DFT results

La6Ag5In [Cmmm]
functional: r2SCAN meta-GGA
bulk modulus: 52 GPa

GaNi3N [#221], (111) surface, spin polarization neglected
functional: r2SCAN meta-GGA
work function: 5.28 eV

FeBi2TiO6 [#148], ε_biax = -3% in the (0001) plane
functional: r2SCAN meta-GGA
largest spin moment on one atom: 3.645 μB
energy relative to the unstrained cell: 23.19 meV/atom
mean in-plane stress, positive in tension: -9.726 GPa

double perovskite ScSr2SbO6 [#14], Sb-on-Sc antisite defect
functional: r2SCAN with HSE06 band edges
remark: further charges may be stable
emission width at 300 K (hole capture at charge 0): 0.67 eV

Cmmm Ta5B6(010) on P21/m ZrTe3(001)
functional: r2SCAN+rVV10
shortest distance across: 2.27 Å

ZnIn2SSe3 [P1]
functional: DD-r2SCANH
calculated band gap: 2.45 eV

L1₂-ordered AgPd3, ε_biax = -0.75% in the (001) plane
functional: HSE06 hybrid DFT
lowest optical phonon at the zone centre (negative if imaginary): 137.4 cm⁻¹

Rh5Ni2Cr [#139]
functional: r2SCAN+SOC
spin magnetisation: 0.11 T

AsPO4 [#11]
functional: HSE06 hybrid DFT
calculated band gap: 6.14 eV

ZnCuRu2Y4 [#166]
functional: r2SCAN meta-GGA
interband ε2 (0.5 eV): 44
interband ε2 (0.75 eV): 34
interband ε2 (1 eV): 27
interband ε2 (1.25 eV): 21
interband ε2 (1.5 eV): 16
interband ε2 (2 eV): 14

Fe3Zr2Ge [#194]
functional: r2SCAN meta-GGA
highest mode slope: 4.8 cm-1/GPa
highest mode Gruneisen parameter: 2.08
least Gruneisen parameter of modes from 50 cm-1: 0.96
bulk modulus: 134 GPa

BaAg2Al2 [I4/mmm]
functional: r2SCAN meta-GGA
resistivity times mean free path along worst axis: 26.0 ×10⁻¹⁶ Ω m²

ScCuS2 [#10]
functional: r2SCAN meta-GGA
electron density of states mass: 0.53 m_e
effective density of conduction states at 300 K: 9.8e+18 per cm³
distance to the next conduction band: 0.44 eV
hole mass: 0.83 m_e
hole density of states mass: 1.2 m_e
effective density of valence states at 300 K: 3.2e+19 per cm³

Zr4InN3 [#194]
functional: r2SCAN meta-GGA
net magnetic moment: 0.00 μB/atom

V3PaO6 [#146]
functional: r2SCAN+U
largest atomic moment: 2.03 μB
magnetisation: 0.20 T
lead of parallel spins over the best other order: -47 meV per magnetic atom

OsFeRbP2 [#119]
functional: r2SCAN meta-GGA
states at the Fermi level: 0.51 per eV per atom